First-principles data

Formula, Space group, System, Functional, Remark, Result, measured
ZnHg2MgCd2S6, Cm, -2% biaxial strain in the (001) plane, r²SCAN, -, minimum optical phonon frequency ω_min at the Γ point (imaginary modes negative) 18.56 cm^-1, -
malayaite (SnCaSiO5), -, -, r2SCAN shifted to the HSE06 gap, -, principal refractive index at 589 nm (3° from a) 1.75; refractive index approximately perpendicular to (001) at a wavelength of 589 nm 1.76; refractive index for 589 nm light polarised parallel to the b-axis 1.79, "refractive index = 1.784 (malayaite, at 589 nm, single value given for biaxial mineral)"
zincblende magnesium selenide, F-43m, +0.75% biaxial strain in the (111) plane, PBEsol+D3(BJ), -, "E_strain 0.629 meV/atom; average in-plane normal stress (+ tensile, − compressive) 0.620 GPa", -
(211)-oriented Mo2ScO6 surface, P42/mnm, -, r²SCAN, -, work function φ 4.61 eV, -
InBe2Ir5Hf2, P4/mbm, -, r²SCAN, -, magnetic moment 0.00 Bohr magnetons per atom, -
AgLaSeTe, R-3m, -, GGA-PBEsol, -, cell length a 4.739 Å; cell length c 34.79 Å; density 6.673 g/cc; ⟨dNN⟩ 2.866 Å, -
IrTi6Se2, P-62m, -, r²SCAN, -, Ti–Ir nearest-neighbor distance 2.50 Å; Ti–Se nearest-neighbor distance 2.63 Å, -
"F-43m AlSb(100) on F-43m CdSe(100), fit 3", -, -, r2SCAN+rVV10 with HSE06 band edges, -, valence band lineup (AlSb measured from CdSe) 0.83 eV, -
Al2ZnPd9, P4/mmm, -, r²SCAN, -, plasma frequency 5.25 eV; Fermi-surface rms average of vF 4.33 ×10⁵ m/s; λ × ρ0 9.19 ×10⁻¹⁶ Ω m²; lowest plasma frequency ωp 4.98 eV; largest principal value of ωp 5.38 eV; resistivity–mean free path product along the best axis 8.92 ×10⁻¹⁶ Ω m², -
VCuK2S4, Fddd, -, r2SCAN+rVV10, -, slope of Eg versus pressure -1.1 meV/GPa; calculated bandgap volume deformation potential αV 0.03 eV; calculated volume deformation potential of the minimum direct band gap -0.10 eV; hydrostatic bulk modulus 24.4 GPa, -
Pd(111) on SrO-ended SrTiO3(001) (cubic perovskite structure), -, -, r2SCAN+rVV10, this method failed a lab check: a work of adhesion's change between two substrates, interface separation energy 1.03 J m-2; interfacial work of adhesion (bounded above by 2γ of the metal) 1.03 J m-2; θc 117 degrees, -
CeCd(PO4)2, I-4m2, -, r²SCAN, -, ΔE_hull 0.0 meV/atom; E_coh 5.53 eV per atom; density 5.00 g/cc, -
Cd2SrRb2S4, C2/m, -, r²SCAN, -, minimum optical phonon frequency ω_min at the Γ point (imaginary modes negative) 46.47 cm^-1; ⟨ε∞⟩ 4.063; isotropically averaged refractive index n(λ → ∞) 2.016, -
Cm(NO3)(SO4)·3H2O, P21/m, -, r2SCAN+rVV10, -, H–O nearest-neighbor distance 0.97 Å; N–O nearest-neighbor distance 1.23 Å; S–O nearest-neighbor distance 1.47 Å; Cm–O nearest-neighbor distance 2.40 Å, -
In8IrYb2, P4/mmm, -, r²SCAN, -, one-dimensional r.m.s. amplitude of vibration of ytterbium atoms at 0 K 0.035 Å; one-dimensional r.m.s. amplitude of vibration of iridium atoms at 0 K 0.032 Å; one-dimensional r.m.s. amplitude of vibration of indium atoms at 0 K 0.041 Å, -
InAuBa2O4, P4/mmm, -, MACE-MPA-0 (machine-learned potential), -, cell volume per atom 19.1 Å3/atom, -
ZnMgY3, Cmcm, -, r²SCAN, -, number of interstitial electrons per formula unit 0.15, -
diindium triselenide, Imm2, Cr substituting for In (CrIn), r2SCAN+rVV10 with HSE06 band edges, -, ZPL position for hole capture by a center of charge -1 0.79 eV; reorganisation energy λ for hole capture by a centre of charge -1 0.20 eV; mean phonon energy ħω for hole capture at q = -1 22 meV; lower limit of the Huang-Rhys parameter for hole capture at q = -1 9.0; classical activation energy for non-radiative capture of a hole by the defect with charge -1 0.46 eV; luminescence band maximum for radiative capture of a hole by the defect with charge -1 0.60 eV, -
YAg2ScS4, P2/m, -, r2SCAN shifted to the HSE06 gap, -, long-wavelength index of refraction 2.61; electronic contribution to the dielectric constant 6.79; optical constant n at 589 nm 2.80; optical anisotropy Δn in the long-wavelength limit 0.100; Δn at 589 nm 0.142; direct absorption edge (α = 1 μm⁻¹) 2.97 eV, -
molybdenum digermanide, Pnma, -, r2SCAN + spin-orbit coupling, "The undoped crystal's own electrons and holes change the coefficient by 10 μV/K or more up to 10²¹ per cm³ at 300 K, up to 10²¹ at 600 K and up to 10²¹ at 900 K, and the second set's often at heavier doping and lower temperature too. Those values, of which some even have their sign reversed, hang on the overlap, and on giving electrons and holes the same relaxation time", intrinsic a-axis thermopower at room temperature -28 μV K⁻¹; intrinsic a-axis thermopower at 600 K -40 μV K⁻¹; intrinsic a-axis thermopower at 900 K -47 μV K⁻¹; intrinsic b-axis thermopower at room temperature 41 μV K⁻¹; intrinsic b-axis thermopower at 600 K 66 μV K⁻¹; intrinsic b-axis thermopower at 900 K 74 μV K⁻¹, -
Nd5O4(TeO3)2Cl3, C2/m, -, r²SCAN, 4f levels left out, ΔE_hull 0.0 meV/atom; density 5.60 g/cc; DFT+SOC formation energy -2.830 eV per atom, -
Ag5Ni3Cs, P3, -, r²SCAN, the magnetic order is undecided, maximum local magnetic moment 0.90 Bohr magnetons; μ_0M_s 0.12 T; abs((N_↑ − N_↓)/(N_↑ + N_↓)) at EF 40 %; FM stabilisation energy against the most favourable competing order 0.0 meV per magnetic atom, -
Cd(0001) deposited on rock salt-structured LiF(110), -, -, r2SCAN+rVV10, this method failed a lab check: a work of adhesion's change between two substrates, interface separation energy 0.420 J m-2; interfacial work of adhesion (bounded above by 2γ of the metal) 0.420 J m-2; θc 95.0 degrees, -
Pd3La4O8, I4/mmm, -, PBEsol+DMFT, -, largest local d moment surviving at long times in the paramagnet 0.226 Bohr magnetons; largest instantaneous d-shell magnetic moment 0.946 Bohr magnetons; QP mass enhancement 1.810, -
CoFe5Sc2B2, P4/mbm, -, r²SCAN, -, partial DOS of Sc 3d states at EF per eV and Sc atom 0.36; partial DOS of Fe 3d states at EF per eV and Fe atom 0.94; partial DOS of Co 3d states at EF per eV and Co atom 0.41; partial DOS of B 2p states at EF per eV and B atom 0.23, -
FeSc6Sb2, P-62m, -, r²SCAN, -, "ε″ (interband, 0.5 eV) 41; ε″ (interband, 0.75 eV) 33; ε″ (interband, 1 eV) 29; ε″ (interband, 1.25 eV) 25; ε″ (interband, 1.5 eV) 20; ε″ (interband, 2 eV) 14", -
ordered Mg0.25Hg0.25Zn0.5S, I-42m, -, r2SCANh, -, electronic contribution to the dielectric constant 5.24; lowest zone-centre optical mode frequency 54 cm^-1; highest Γ-point phonon frequency including LO–TO splitting 402 cm^-1, -
SrV4O10, P-1, -, r2SCAN+U, -, single-crystal elastic constant C44 44.5 GPa; single-crystal elastic constant C55 33.9 GPa; single-crystal elastic constant C66 56.5 GPa; single-crystal elastic constant C14 -1.2 GPa; single-crystal elastic constant C15 -9.6 GPa; single-crystal elastic constant C16 1.2 GPa, -
AlInTe3, Cc, -, "PBEsol, with HSE06's band energies", -, "percentage of n-type resistivity due to acoustic-phonon scattering, rounded to the nearest 5% 5 %; τm (electrons) 32 fs; electron mobility along the highest-mobility axis (full matrix elements) 240 cm² V⁻¹ s⁻¹; absolute value of the Seebeck coefficient S at n = 10¹⁸ cm⁻³ (n-type, same model) 380 μV K⁻¹; HSE06 electron DOS effective mass 0.45 m_0; acoustic-phonon share of the inverse hole mobility 1/μh (nearest 5%) 10 %", -
B1 sodium hydride, -, -, r²SCAN, -, average electron effective mass 0.48 m_0, -
tetragonal Si3Ge(112) [diamond structure (110)] on top of cubic GaAs(110), -, -, r2SCAN+rVV10 with dielectric-dependent hybrid r2SCAN band edges, not checked against measurements, valence band lineup (Si3Ge measured from GaAs) 0.09 eV; conduction band lineup (Si3Ge measured from GaAs) -0.46 eV, -
K3Y3HfSe8, R-3m, -, r2SCAN+rVV10, -, ΔE_hull 12 meV/atom; E_coh 4.88 eV per atom; density 4.47 g/cc; DFT+SOC formation energy -1.943 eV per atom, -